Simulation summary

r2SCAN gives Mg2PdO4 [Cmmm] (T/K = 300) a lattice thermal conductivity along the a axis within a single 100 nm grain of 9.4 W/mK, a lattice thermal conductivity along the b axis within a single 100 nm grain of 6.8 W/mK and a phonon thermal conductivity in the c direction inside one 100 nm grain of 32 W/mK. r2SCAN gives Nb2FePtSn2 [I-42d] (T/K = 600) a lattice thermal conductivity along the a axis within a single 100 nm grain of 3.3 W/mK, a lattice thermal conductivity along the b axis within a single 100 nm grain of 3.3 W/mK and a phonon thermal conductivity in the c direction inside one 100 nm grain of 3.1 W/mK. r2SCAN+rVV10 predicts that Mn3PtS8 [R-3m] (T/K = 300) has a lattice thermal conductivity along the a axis within a single 100 nm grain of 16 W/mK, a lattice thermal conductivity along the b axis within a single 100 nm grain of 16 W/mK and a phonon thermal conductivity in the c direction inside one 100 nm grain of 1.2 W/mK. r2SCAN predicts that ScSe2 [C2/m] (at 600 K) has a lattice thermal conductivity along the a axis within a single 100 nm grain of 1.9 W/mK, a lattice thermal conductivity along the b axis within a single 100 nm grain of 1.6 W/mK and a phonon thermal conductivity in the c direction inside one 100 nm grain of 2.1 W/mK. r2SCAN predicts that wurtz-stannite Ag2MnSnS4 (T/K = 300) has a lattice thermal conductivity along the a axis within a single 100 nm grain of 0.98 W/mK, a lattice thermal conductivity along the b axis within a single 100 nm grain of 0.53 W/mK and a phonon thermal conductivity in the c direction inside one 100 nm grain of 0.69 W/mK. r2SCAN+rVV10 gives NiSiSe3 [C2/m] (at 600 K) a lattice thermal conductivity along the a axis within a single 100 nm grain of 0.38 W/mK, a lattice thermal conductivity along the b axis within a single 100 nm grain of 9.5 W/mK and a phonon thermal conductivity in the c direction inside one 100 nm grain of 0.46 W/mK. r2SCAN predicts that LiErP4O12 [C2/c] (T/K = 600) has a lattice thermal conductivity along the a axis within a single 100 nm grain of 1.6 W/mK, a lattice thermal conductivity along the b axis within a single 100 nm grain of 1.6 W/mK and a phonon thermal conductivity in the c direction inside one 100 nm grain of 1.3 W/mK. r2SCAN predicts that BaMg2(PO4)2 [R-3] (T/K = 600) has a lattice thermal conductivity along the a axis within a single 100 nm grain of 3.0 W/mK, a lattice thermal conductivity along the b axis within a single 100 nm grain of 3.0 W/mK and a phonon thermal conductivity in the c direction inside one 100 nm grain of 1.1 W/mK.